DFT results

| Compound | Symmetry | Method | Result |
|---|---|---|---|
| monoclinic Au$_3$Zn$_2$Ga$_2$ | C2/m, no. 12 | DFT (r2SCAN) | bare conduction-electron plasma energy E$_p$ 7.31 eV; smallest principal Drude plasma energy ħω_p 6.60 eV; position of the lowest plasmon resonance 12.84 eV; plasmonic FOM (−Re ε/Im ε) at 633 nm 0.86; solar absorptance of an opaque sample 24 %; luminous transmittance of a 10 nm thick film 21 % |
| tetragonal Fe$_4$IrGa | P4/mmm, no. 123 | DFT (r2SCAN) | bare conduction-electron plasma energy E$_p$ 4.81 eV; smallest principal Drude plasma energy ħω_p 4.24 eV; position of the lowest plasmon resonance 15.99 eV; plasmonic FOM (−Re ε/Im ε) at 633 nm 0.05; solar absorptance of an opaque sample 39 %; luminous transmittance of a 10 nm thick film 21 % |
| orthorhombic V$_2$WRu$_5$ | Pbam, no. 55 | DFT (r2SCAN) | bare conduction-electron plasma energy E$_p$ 3.11 eV; smallest principal Drude plasma energy ħω_p 2.94 eV; position of the lowest plasmon resonance 11.15 eV; solar absorptance of an opaque sample 36 %; luminous transmittance of a 10 nm thick film 7 %; width of the energy range where the principal components of Re ε differ in sign 0.00 eV |
| hexagonal CaCuAg | P$\bar{6}$m2, no. 187 | DFT (r2SCAN) | bare conduction-electron plasma energy E$_p$ 6.05 eV; smallest principal Drude plasma energy ħω_p 5.03 eV; position of the lowest plasmon resonance 7.99 eV; plasmonic FOM (−Re ε/Im ε) at 633 nm 0.90; solar absorptance of an opaque sample 31 %; luminous transmittance of a 10 nm thick film 39 % |
| LaPd4Cu | Cmmm | DFT (r2SCAN) | bare conduction-electron plasma energy E$_p$ 3.83 eV; smallest principal Drude plasma energy ħω_p 3.36 eV; position of the lowest plasmon resonance 7.35 eV; solar absorptance of an opaque sample 42 %; luminous transmittance of a 10 nm thick film 20 %; width of the energy range where the principal components of Re ε differ in sign 0.00 eV |
| Ca3Ga4 | Immm | DFT (r2SCAN) | bare conduction-electron plasma energy E$_p$ 3.53 eV; smallest principal Drude plasma energy ħω_p 2.24 eV; position of the lowest plasmon resonance 12.52 eV; plasmonic FOM (−Re ε/Im ε) at 633 nm 0.04; solar absorptance of an opaque sample 48 %; luminous transmittance of a 10 nm thick film 29 % |
| orthorhombic Ag$_4$ZnGa | Pmm2, no. 25 | DFT (r2SCAN) | bare conduction-electron plasma energy E$_p$ 7.41 eV; smallest principal Drude plasma energy ħω_p 6.72 eV; position of the lowest plasmon resonance 9.70 eV; plasmonic FOM (−Re ε/Im ε) at 633 nm 1.1; solar absorptance of an opaque sample 22 %; luminous transmittance of a 10 nm thick film 28 % |
| Eu3Rh2B2N3 | I4/mmm | DFT (r2SCAN) | bare conduction-electron plasma energy E$_p$ 3.44 eV; smallest principal Drude plasma energy ħω_p 1.43 eV; plasmonic FOM (−Re ε/Im ε) at 633 nm 0.04; solar absorptance of an opaque sample 52 %; luminous transmittance of a 10 nm thick film 43 %; mean interband ε″ (800–2500 nm) 15 |